{"compound": "Na2LiInSb2", "space_group": "Ibam", "method": "r2SCAN+rVV10 shifted to the HSE06 gap", "calculated onset above band gap [eV]": 1.09, "onset of direct absorption at 10 per μm [eV]": 1.84, "direct absorption at 589 nm [per μm]": 23, "efficiency of an ideal solar cell 0.5 μm thick by direct absorption [%]": 5.2}
{"compound": "W2TeS3", "space_group": "P-6m2", "method": "r2SCAN+rVV10 shifted to the HSE06 gap", "calculated onset above band gap [eV]": 0.85, "onset of direct absorption at 10 per μm [eV]": 1.73, "direct absorption at 589 nm [per μm]": 18, "efficiency of an ideal solar cell 0.5 μm thick by direct absorption [%]": 1.6}
{"compound": "Cs2LiLuBi2", "space_group": "Ibam", "method": "r2SCAN+rVV10 shifted to the HSE06 gap", "calculated onset above band gap [eV]": 0.68, "onset of direct absorption at 10 per μm [eV]": 2.36, "direct absorption at 589 nm [per μm]": 1.1, "efficiency of an ideal solar cell 0.5 μm thick by direct absorption [%]": 16.6}
{"compound": "Gd2NpN4", "space_group": "Pbam", "method": "r2SCAN shifted to the HSE06 gap", "calculated onset above band gap [eV]": 0.82, "onset of direct absorption at 10 per μm [eV]": 3.50, "direct absorption at 589 nm [per μm]": 0.00, "efficiency of an ideal solar cell 0.5 μm thick by direct absorption [%]": 5.3}
{"compound": "Mn3PS8", "space_group": "R-3m", "method": "r2SCAN+rVV10 shifted to the HSE06 gap", "calculated onset above band gap [eV]": 0.11, "onset of direct absorption at 10 per μm [eV]": 0.72, "direct absorption at 589 nm [per μm]": 31, "efficiency of an ideal solar cell 0.5 μm thick by direct absorption [%]": 5.1}
{"compound": "ZnV3(P2O7)2", "space_group": "P21/c", "method": "r2SCAN+U shifted to the HSE06 gap", "calculated onset above band gap [eV]": 0.63, "onset of direct absorption at 10 per μm [eV]": 5.13, "direct absorption at 589 nm [per μm]": 0.00, "efficiency of an ideal solar cell 0.5 μm thick by direct absorption [%]": 3.0}
{"compound": "trimagnesium diarsenide", "space_group": "R-3c", "method": "r2SCAN shifted to the HSE06 gap", "calculated onset above band gap [eV]": 0.51, "onset of direct absorption at 10 per μm [eV]": 2.77, "direct absorption at 589 nm [per μm]": 1.7, "efficiency of an ideal solar cell 0.5 μm thick by direct absorption [%]": 18.1}
{"compound": "RhPBr2", "space_group": "P3m1", "method": "r2SCAN+rVV10 shifted to the HSE06 gap", "calculated onset above band gap [eV]": 0.78, "onset of direct absorption at 10 per μm [eV]": 2.97, "direct absorption at 589 nm [per μm]": 0.00, "efficiency of an ideal solar cell 0.5 μm thick by direct absorption [%]": 5.7}